Simulation summary

r2SCAN-L predicts that AgCuNiTa (space group I-4m2, No. 119) has a unit cell volume (8 atoms) of 115.1 Å³ and a volume per atom of 14.39 Å³.
DFT-HSE06 predicts that AlIn<sub>5</sub> (space group C2/m, No. 12) (remark: doubtful: it relaxed to a cell whose proportions differ from the given one's by over 8%) has a unit cell volume of 301.1 Å³ and a number of atoms in the cell of 12.
DFT-PBE predicts that CdO<sub>4</sub>SnZn<sub>2</sub> (space group P4mm, No. 99) has a unit cell volume (Z = 1) of 127.8 Å³.
PET-OMat-S (machine-learned potential) predicts that Re<sub>3</sub>Si<sub>2</sub>Te<sub>6</sub> (space group P-31c, No. 163) has a unit cell volume of 520.5 Å³ and a number of formula units Z of 2.
r2SCAN+rVV10 predicts that Zr2Ge (space group I4/mcm) has a unit cell volume of 238.4 Å³ and a number of atoms in the cell of 12.
SevenNet-0+D3(BJ) (machine-learned potential) predicts that BaO<sub>8</sub>P<sub>2</sub>Ti (space group P-3m1, No. 164) has a unit cell volume (12 atoms) of 171.0 Å³.
r2SCAN+U gives Cr<sub>4</sub>O<sub>12</sub>Rb<sub>3</sub> (space group R3, No. 146) a unit cell volume (hexagonal axes) of 947.9 Å³, a number of formula units Z of 3 and a volume per atom of 16.63 Å³.
DFT-r2SCAN gives In<sub>2</sub>SnTe (space group I-42d, No. 122) a unit cell volume of 584.8 Å³, a number of formula units Z of 4 and a volume per atom of 36.55 Å³.
DFT-PBE gives 2H delafossite CuInO<sub>2</sub> a unit cell volume of 113.8 Å³ and a number of formula units Z of 2.
DFT-PBEsol gives AgZnPO4 (space group I-4) a unit cell volume (14 atoms) of 196.2 Å³ and a volume per atom of 14.02 Å³.
PET-OMat-S (machine-learned potential) predicts that As<sub>3</sub>GaIn<sub>3</sub>N (space group Cm, No. 8) has a unit cell volume of 389.4 Å³, a number of atoms in the cell of 16 and a volume per atom of 24.34 Å³.
MACE-MPA-0 (machine-learned potential) gives AlAs<sub>2</sub>B<sub>3</sub>Sb<sub>2</sub> (space group Pm, No. 6) a unit cell volume of 296.4 Å³ and a number of atoms in the cell of 16.
PET-OMat-S (machine-learned potential) predicts that AsBaMnP (space group I4/mmm, No. 139) has a unit cell volume of 353.7 Å³, a number of formula units Z of 4 and a volume per atom of 22.11 Å³.
DFT-PBE gives L10 CuNi a unit cell volume (2 atoms) of 22.76 Å³ and a volume per atom of 11.38 Å³.
DFT-r2SCAN gives AlAuMg<sub>2</sub> (space group Fmmm, No. 69) a unit cell volume of 282.5 Å³ and a number of atoms in the cell of 16.
DFT-PBEsol predicts that Sr2Ge (space group Pnma) has a unit cell volume (Z = 4) of 390.5 Å³ and a volume per atom of 32.54 Å³.
CHGNet 0.3.0+D3(BJ) (machine-learned potential) predicts that ordered GaTe<sub>0.5</sub>S<sub>0.5</sub> (space group P-3m1, No. 164) has a unit cell volume (8 atoms) of 194.6 Å³ and a volume per atom of 24.32 Å³.
r2SCAN+rVV10 gives ordered AuBr<sub>0.5</sub>Cl<sub>0.5</sub> (space group Pmma, No. 51) a unit cell volume (8 atoms) of 209.8 Å³ and a volume per atom of 26.23 Å³.
r2SCAN+rVV10 predicts that CsNa2Au3S3 (space group Pmma) has a unit cell volume (Z = 2) of 468.0 Å³.
HISS predicts that wurtzite BAs (space group P63mc) has a unit cell volume (4 atoms) of 53.57 Å³ and a volume per atom of 13.39 Å³.
PET-MAD-S 1.6 (machine-learned potential) gives PbSiZn (space group F-43m, No. 216) a unit cell volume (Z = 4) of 286.8 Å³ and a volume per atom of 23.90 Å³.
PET-OMat-S (machine-learned potential) gives AsBa<sub>2</sub>CdP (space group Ima2, No. 46) a unit cell volume of 650.5 Å³, a number of atoms in the cell of 20 and a volume per atom of 32.52 Å³.
r2SCAN+rVV10 gives PrRb<sub>3</sub>Se<sub>6</sub>Tm<sub>2</sub> (space group C2/m, No. 12) a unit cell volume (Z = 2) of 728.9 Å³.
HSE06+D3 predicts that tetragonal InSe<sub>2</sub>Tl has a unit cell volume of 425.0 Å³ and a number of atoms in the cell of 16.
DFT (LDA) predicts that Mg2PdIn (space group P4/mmm) has a unit cell volume (4 atoms) of 71.16 Å³ and a volume per atom of 17.79 Å³.
DFT-r2SCAN predicts that BaLa2Pt3Sn3 (space group R32) has a unit cell volume (hexagonal axes, 27 atoms) of 715.3 Å³.
PET-MAD-S 1.6 (machine-learned potential) gives Cu2GeTe3 (space group Immm) a unit cell volume (Z = 2) of 264.8 Å³.
PET-OMat-S (machine-learned potential) predicts that GaIr<sub>7</sub> (space group Fm-3m, No. 225) has a unit cell volume (Z = 4) of 464.6 Å³.
DFT-PBEsol predicts that ordered Hf<sub>0.5</sub>Ti<sub>0.5</sub>O<sub>2</sub> (space group I4<sub>1</sub>/a, No. 88) has a unit cell volume of 250.3 Å³ and a number of atoms in the cell of 24.
CHGNet 0.3.0 (machine-learned potential) gives O<sub>2</sub>Ti (space group P6<sub>2</sub>22, No. 180) a unit cell volume (Z = 3) of 182.2 Å³.
vdW-DF-cx predicts that In<sub>2</sub>Sn<sub>2</sub>Te<sub>3</sub> (space group R-3m, No. 166) has a unit cell volume (hexagonal axes) of 646.0 Å³ and a number of formula units Z of 3.
CHGNet 0.3.0 (machine-learned potential) predicts that TiTaO4 (space group Cmmm) has a unit cell volume of 137.8 Å³ and a number of atoms in the cell of 12.